{"formula": "Y3AgAl", "sg": "Cmcm", "xc": "r2SCAN", "formation energy relative to the convex hull [meV atom⁻¹]": 38, "crystal binding energy relative to isolated atoms [eV atom⁻¹]": 4.06, "N(EF) [per eV per atom]": 0.71, "bare electronic specific heat coefficient γ [mJ/(mol K²)]": 8.35, "ρ [g cm⁻³]": 5.11}
{"formula": "Ba2Au4Zn3Sn", "sg": "P-4m2", "xc": "r2SCAN", "formation energy relative to the convex hull [meV atom⁻¹]": 33, "crystal binding energy relative to isolated atoms [eV atom⁻¹]": 3.11, "N(EF) [per eV per atom]": 0.37, "bare electronic specific heat coefficient γ [mJ/(mol K²)]": 8.7, "ρ [g cm⁻³]": 9.73, "formation energy with SOC [eV atom⁻¹]": -0.575}
{"formula": "Sr2Ag7Al12", "sg": "P-6", "xc": "r2SCAN", "formation energy relative to the convex hull [meV atom⁻¹]": 57, "crystal binding energy relative to isolated atoms [eV atom⁻¹]": 3.31, "N(EF) [per eV per atom]": 0.34, "bare electronic specific heat coefficient γ [mJ/(mol K²)]": 16.8, "ρ [g cm⁻³]": 5.22}
{"formula": "Ni2CuSb", "sg": "I4/mmm", "xc": "r2SCAN", "formation energy relative to the convex hull [meV atom⁻¹]": 67, "crystal binding energy relative to isolated atoms [eV atom⁻¹]": 4.00, "N(EF) [per eV per atom]": 0.47, "bare electronic specific heat coefficient γ [mJ/(mol K²)]": 4.40, "ρ [g cm⁻³]": 9.67, "formation energy with SOC [eV atom⁻¹]": -0.056}
{"formula": "BaAu2InSe4", "sg": "I222", "xc": "r2SCAN+rVV10", "formation energy relative to the convex hull [meV atom⁻¹]": 55, "crystal binding energy relative to isolated atoms [eV atom⁻¹]": 3.75, "N(EF) [per eV per atom]": 0.30, "bare electronic specific heat coefficient γ [mJ/(mol K²)]": 5.68, "ρ [g cm⁻³]": 7.45, "formation energy with SOC [eV atom⁻¹]": -0.825}
{"formula": "La6Ag5Au", "sg": "Cmmm", "xc": "r2SCAN", "formation energy relative to the convex hull [meV atom⁻¹]": 15, "crystal binding energy relative to isolated atoms [eV atom⁻¹]": 3.81, "N(EF) [per eV per atom]": 0.80, "bare electronic specific heat coefficient γ [mJ/(mol K²)]": 22.6, "ρ [g cm⁻³]": 7.87, "formation energy with SOC [eV atom⁻¹]": -0.365}
{"formula": "Ba4Se3Cl", "sg": "I4/mmm", "xc": "r2SCAN+rVV10", "formation energy relative to the convex hull [meV atom⁻¹]": 7, "crystal binding energy relative to isolated atoms [eV atom⁻¹]": 4.66, "N(EF) [per eV per atom]": 0.27, "bare electronic specific heat coefficient γ [mJ/(mol K²)]": 5.20, "ρ [g cm⁻³]": 4.91}
{"formula": "Sr3Sb2O", "sg": "Cmcm", "xc": "r2SCAN+rVV10", "formation energy relative to the convex hull [meV atom⁻¹]": 75, "crystal binding energy relative to isolated atoms [eV atom⁻¹]": 4.10, "N(EF) [per eV per atom]": 0.15, "bare electronic specific heat coefficient γ [mJ/(mol K²)]": 2.16, "ρ [g cm⁻³]": 4.94, "formation energy with SOC [eV atom⁻¹]": -1.719}
{"formula": "La2Co2Ge2C", "sg": "C2/m", "xc": "r2SCAN", "formation energy relative to the convex hull [meV atom⁻¹]": 0.0, "crystal binding energy relative to isolated atoms [eV atom⁻¹]": 5.24, "N(EF) [per eV per atom]": 0.48, "bare electronic specific heat coefficient γ [mJ/(mol K²)]": 7.98, "ρ [g cm⁻³]": 7.12}
{"formula": "BaRu3Ge6", "sg": "Cmcm", "xc": "r2SCAN", "formation energy relative to the convex hull [meV atom⁻¹]": 84, "crystal binding energy relative to isolated atoms [eV atom⁻¹]": 4.76, "N(EF) [per eV per atom]": 0.35, "bare electronic specific heat coefficient γ [mJ/(mol K²)]": 8.2, "ρ [g cm⁻³]": 7.35}
{"formula": "Sr8Fe3N8", "sg": "C2/m", "xc": "r2SCAN", "formation energy relative to the convex hull [meV atom⁻¹]": 13, "crystal binding energy relative to isolated atoms [eV atom⁻¹]": 4.29, "N(EF) [per eV per atom]": 0.19, "bare electronic specific heat coefficient γ [mJ/(mol K²)]": 8.7, "ρ [g cm⁻³]": 4.56}
{"formula": "Pd4In3", "sg": "R-3", "xc": "r2SCAN", "formation energy relative to the convex hull [meV atom⁻¹]": 21, "crystal binding energy relative to isolated atoms [eV atom⁻¹]": 3.94, "N(EF) [per eV per atom]": 0.37, "bare electronic specific heat coefficient γ [mJ/(mol K²)]": 6.02, "ρ [g cm⁻³]": 10.66}
{"formula": "Ba3IrCl2", "sg": "C2/m", "xc": "r2SCAN+rVV10", "formation energy relative to the convex hull [meV atom⁻¹]": 26, "crystal binding energy relative to isolated atoms [eV atom⁻¹]": 4.42, "N(EF) [per eV per atom]": 0.65, "bare electronic specific heat coefficient γ [mJ/(mol K²)]": 9.18, "ρ [g cm⁻³]": 5.67, "formation energy with SOC [eV atom⁻¹]": -1.587}
{"formula": "LaCoZn", "sg": "C2/m", "xc": "r2SCAN", "formation energy relative to the convex hull [meV atom⁻¹]": 61, "crystal binding energy relative to isolated atoms [eV atom⁻¹]": 3.54, "N(EF) [per eV per atom]": 0.69, "bare electronic specific heat coefficient γ [mJ/(mol K²)]": 4.86, "ρ [g cm⁻³]": 7.03}
{"formula": "Pd7Cu2Zn2", "sg": "C2/m", "xc": "r2SCAN", "formation energy relative to the convex hull [meV atom⁻¹]": 88, "crystal binding energy relative to isolated atoms [eV atom⁻¹]": 3.81, "N(EF) [per eV per atom]": 0.40, "bare electronic specific heat coefficient γ [mJ/(mol K²)]": 10.4, "ρ [g cm⁻³]": 10.67}
{"formula": "Sc3P2", "sg": "Pnma", "xc": "r2SCAN", "formation energy relative to the convex hull [meV atom⁻¹]": 0.0, "crystal binding energy relative to isolated atoms [eV atom⁻¹]": 5.20, "N(EF) [per eV per atom]": 0.51, "bare electronic specific heat coefficient γ [mJ/(mol K²)]": 6.05, "ρ [g cm⁻³]": 3.46}
{"formula": "Sn4SbSeS2", "sg": "P2/m", "xc": "r2SCAN+rVV10", "formation energy relative to the convex hull [meV atom⁻¹]": 110, "crystal binding energy relative to isolated atoms [eV atom⁻¹]": 3.46, "N(EF) [per eV per atom]": 0.34, "bare electronic specific heat coefficient γ [mJ/(mol K²)]": 6.40, "ρ [g cm⁻³]": 5.99, "formation energy with SOC [eV atom⁻¹]": -0.266}
{"formula": "Ta3In", "sg": "P4/mmm", "xc": "r2SCAN", "formation energy relative to the convex hull [meV atom⁻¹]": 6, "crystal binding energy relative to isolated atoms [eV atom⁻¹]": 6.57, "N(EF) [per eV per atom]": 0.49, "bare electronic specific heat coefficient γ [mJ/(mol K²)]": 4.64, "ρ [g cm⁻³]": 14.6, "formation energy with SOC [eV atom⁻¹]": -0.008}
{"formula": "Rh5Zn2GeB2", "sg": "P4/mbm", "xc": "r2SCAN", "formation energy relative to the convex hull [meV atom⁻¹]": 36, "crystal binding energy relative to isolated atoms [eV atom⁻¹]": 5.12, "N(EF) [per eV per atom]": 0.21, "bare electronic specific heat coefficient γ [mJ/(mol K²)]": 5.1, "ρ [g cm⁻³]": 9.94}
{"formula": "SrMgPdAg", "sg": "R3m", "xc": "r2SCAN", "formation energy relative to the convex hull [meV atom⁻¹]": 68, "crystal binding energy relative to isolated atoms [eV atom⁻¹]": 3.05, "N(EF) [per eV per atom]": 0.37, "bare electronic specific heat coefficient γ [mJ/(mol K²)]": 3.44, "ρ [g cm⁻³]": 5.50}
{"formula": "CaLaNi6Pt2B2", "sg": "P6/mmm", "xc": "r2SCAN", "formation energy relative to the convex hull [meV atom⁻¹]": 15, "crystal binding energy relative to isolated atoms [eV atom⁻¹]": 5.35, "N(EF) [per eV per atom]": 0.26, "bare electronic specific heat coefficient γ [mJ/(mol K²)]": 7.3, "ρ [g cm⁻³]": 9.69, "formation energy with SOC [eV atom⁻¹]": -0.539}
{"formula": "Fe2Pd6Zn", "sg": "Fmmm", "xc": "r2SCAN", "formation energy relative to the convex hull [meV atom⁻¹]": 16, "crystal binding energy relative to isolated atoms [eV atom⁻¹]": 4.18, "N(EF) [per eV per atom]": 0.35, "bare electronic specific heat coefficient γ [mJ/(mol K²)]": 7.56, "ρ [g cm⁻³]": 10.51}
{"formula": "ZrNiRuZn", "sg": "Pmmm", "xc": "r2SCAN", "formation energy relative to the convex hull [meV atom⁻¹]": 66, "crystal binding energy relative to isolated atoms [eV atom⁻¹]": 4.95, "N(EF) [per eV per atom]": 0.18, "bare electronic specific heat coefficient γ [mJ/(mol K²)]": 1.72, "ρ [g cm⁻³]": 9.07}
{"formula": "Y3Co", "sg": "C2/m", "xc": "r2SCAN", "formation energy relative to the convex hull [meV atom⁻¹]": 12, "crystal binding energy relative to isolated atoms [eV atom⁻¹]": 4.32, "N(EF) [per eV per atom]": 0.73, "bare electronic specific heat coefficient γ [mJ/(mol K²)]": 6.88, "ρ [g cm⁻³]": 5.00}